DFT results

## Mg2CuScS4 (Pmm2)
GGA-PBEsol results
total energy with respect to the I4̄2m-ordered phase: 46.47 meV atom⁻¹

## Bi4Te3S3 (R3m)
rev-vdW-DF2 results
formation energy per atom: -0.32 eV atom⁻¹

## monoclinic Ga₄Co₂Sc₃ (C2/m)
r²SCAN results
compression modulus: 92 GPa

## triclinic Mo₆NaCl₁₃ (P1̄)
r2SCAN+U and r2SCAN+U+rVV10 results
ε∞: 4.07
lattice contribution to the static dielectric constant: 1.37
real part of the refractive index: 2.02
optical birefringence: 0.089
normal-incidence reflectance below the band gap: 0.114
electronic polarizability: 57.4 Å³ per formula unit